1. RbMn4AsSe3 (Cmcm): r2SCAN+rVV10 density 4.16 g/cm³, energy above competing phases 40 meV/atom, cohesive energy 3.75 eV/atom
2. K$_2$CuSb (Cmcm): HSE06 volume 33.2 Å³ per atom
3. SnSe2, sheet, two layers, parallel, Se over a deeper Se: PBE+D3(BJ) binding energy of the two layers 0.349 J/m²
4. Ra$_2$CaF$_6$ (P$\bar{3}$), ion: Ca, by: vacancy, directions: 1: r2SCAN (on a learned potential's structures, which DFT didn't relax again where its forces were small, with any size correction from that potential's own relaxations) migration barrier for Ca by vacancies 0.56 eV
5. InAlF$_4$ (Ama2): PBE density 2.20 g/cm³, energy above competing phases 60 meV/atom, cohesive energy 4.58 eV/atom
6. tetragonal hafnium oxide: PBE mean electronic relative permittivity 5.024; vs measured: HfO2 (phase not stated): electronic permittivity = 4 (from refractive index squared)
7. huntite-type thulium aluminum borate: r2SCAN static dielectric constant 9.9
8. WMo (R$\bar{3}$m): WC (remark: doubtful: it includes the strain energy of another functional's geometry) energy relative to the Cmm2 structure 406.8 meV/atom
9. SrSbBr$_2$F$_5$ (P$\bar{1}$): r2SCAN+rVV10 calculated Kane energy of the transition across the least direct gap 0.25 eV
10. CuAl$_4$Sb$_3$Te$_2$ (I$\bar{4}$m2): r2SCAN electronic permittivity by r2SCAN 9.62
11. CrO(AsO$_4$) (Cc): r2SCAN density 3.45 g/cm³, cohesive energy 4.47 eV/atom
12. Rb$_2$CdZnP$_2$ (Pmm2): r2SCAN volume 28.2 Å³ per atom
13. zirconium trichloride (Pnma): r2SCAN+D4 density 3.48 g/cm³, energy above competing phases 153 meV/atom, states at Fermi level 0.06 per eV per atom; vs measured: ZrCl3 (phase not stated): density = 3 g/cm³ (291 K)
14. zircon-type YAsO4 (I41/amd): PET-OMAD-S (machine-learned potential) elastic constant C44 60.73 GPa, highest zone-centre vibration of the computed cell 851.0 cm⁻¹, Poisson's ratio (Hill average) 0.313, longitudinal speed of sound in a polycrystal 6.605 km/s, transverse speed of sound in a polycrystal 3.444 km/s, elastic Debye temperature 485.5 K
15. Ni$_2$ZrS$_4$ (Cmmm): r2SCAN magnetic moment 0.00 μB per atom
16. LiCrS2 (P-3m1): r2SCAN magnetic moment 0.00 μB per atom
17. SnHgLi$_2$Te$_4$ (I-4, #82), temperature: 300, carriers: electrons, doping: 19: strained cells' stresses (r2SCAN+rVV10) longitudinal modulus, as AMSET was given it 41 GPa
18. LiNi$_2$H$_3$ (Immm): r2SCAN density 5.50 g/cm³, energy above competing phases 64 meV/atom, cohesive energy 3.16 eV/atom, states at Fermi level 0.20 per eV per atom
19. diamond (carbon), -1% (001) biaxial strain: PBEsol (remark: without LO-TO splitting) highest zone-center phonon 1331 cm⁻¹; vs measured: unstrained C (diamond, Fd-3m): highest zone-centre phonon = 1332 cm⁻¹ (single crystal, T2g, Raman)
20. CsRbAu$_2$ (C2/c): HSE06 calculated band gap 1.67 eV
21. Sc2Ir3AuZn2 (P4/mmm): PBEsol density 13.55 g/cm³, states at Fermi level 0.24 per eV per atom
22. ZrSiC$_2$ (P6$_3$mc): r2SCAN lattice constant a 3.307 Å, lattice constant c 11.25 Å, density 4.466 g/cm³, mean distance to the nearest neighbour 1.974 Å
23. La2YAl3 (P63/mmc): r2SCAN volume 26.3 Å³ per atom
24. KHgSb (P63/mmc): r2SCAN with spin-orbit coupling band gap by r2SCAN with spin-orbit coupling 0.17 eV, topological band gap by r2SCAN 0.00 eV